compound & symmetry & functional & result \\
\hline
cubic Laves phase cerium dialuminide & - & PBE0 & unit cell volume 525.4 Å³; number of atoms in the cell 24; volume per atom 21.89 Å³ \\
Si2CO6 & C222 & r2SCAN+D3(BJ)-ATM & unit cell volume 206.1 Å³; number of formula units Z 2 \\
TiGa7 & Fm-3m & optB88-vdW & unit cell volume (Z = 4) 557.5 Å³ \\
InGaAl3P5 & R3m & PET-MAD-S 1.6 (machine-learned potential) & unit cell volume (hexagonal axes) 643.8 Å³; number of formula units Z 3; volume per atom 21.46 Å³ \\
indium gallium aluminum antimonide (In₂GaAl₂Sb₅) & R3m, no. 160 & GGA-PBEsol & unit cell volume (hexagonal axes, 30 atoms) 935.2 Å³ \\
intermetallic HfPtCuZn & F4̄3m, no. 216 & GGA-PBEsol & unit cell volume 243.7 Å³; number of formula units Z 4; volume per atom 15.23 Å³ \\
Pb₂(CN₂)S & P2₁/m, no. 11 & r²SCAN & unit cell volume (12 atoms) 243.5 Å³ \\
intermetallic Y₃Hg₄Al₂ & C2/m, no. 12 & HISS & unit cell volume 413.7 Å³; number of atoms in the cell 18 \\
intermetallic Hg₄Cu & I4/mmm, no. 139 & GGA-PBEsol & unit cell volume 201.1 Å³; number of formula units Z 2 \\
Sn2ZrTiO6 & P4mm & LDA+U & unit cell volume 130.8 Å³; number of formula units Z 1 \\
yttrium tin nitride (YSn₂N₃) & P3̄m1, no. 164 & r2SCAN+SOC & unit cell volume 86.44 Å³; number of formula units Z 1; volume per atom 14.41 Å³ \\
magnesium boronitride & P6₃/mmc, no. 194 & r2SCAN+rVV10 & unit cell volume (14 atoms) 172.2 Å³; volume per atom 12.30 Å³ \\
PdPt₃SiGe₃ & Pm, no. 6 & GGA-PBE & unit cell volume 132.6 Å³; number of formula units Z 1 \\
zinc aluminum sulfide (Zn₅Al₂S₈) & I4̄m2, no. 119 & r2SCAN+rVV10 & unit cell volume 594.0 Å³; number of formula units Z 2; volume per atom 19.80 Å³ \\
Ga3Al2N2Sb3 & I-4m2 & PET-MAD-S 1.6 (machine-learned potential) & unit cell volume 401.8 Å³; number of atoms in the cell 20 \\
GeSiN₂S & P1̄, no. 2 & r2SCAN+rVV10 & unit cell volume 1054 Å³; number of formula units Z 14 \\
intermetallic HfGa₂ & Cmcm, no. 63 & GGA-PBEsol & unit cell volume 208.9 Å³; number of atoms in the cell 12; volume per atom 17.41 Å³ \\
titanium nitride (Ti₄N₃) & Cmmm, no. 65 & r²SCAN & unit cell volume (14 atoms) 150.1 Å³ \\
Ge₃C & P6̄m2, no. 187 & GGA-PBEsol & unit cell volume (8 atoms) 138.9 Å³ \\
antifluorite dipotassium telluride & - & GGA-PBE & unit cell volume 558.0 Å³; number of atoms in the cell 12; volume per atom 46.50 Å³ \\
magnesium vanadium oxide (Mg₄V₃O₇) & R3̄, no. 148 & r2SCANh & unit cell volume (hexagonal axes, 84 atoms) 798.0 Å³ \\
LuIn23Al8P32 & P-42m & r2SCANh & unit cell volume (64 atoms) 1553 Å³; volume per atom 24.26 Å³ \\
indium gallium nitride (InGa₂N₃) & Cm, no. 8 & GGA-PBEsol & unit cell volume 304.3 Å³; number of atoms in the cell 24 \\
potassium zinc zirconium selenide (K₂ZnZrSe₄) & Pmn2₁, no. 31 & r2SCAN+rVV10 & unit cell volume (16 atoms) 426.9 Å³ \\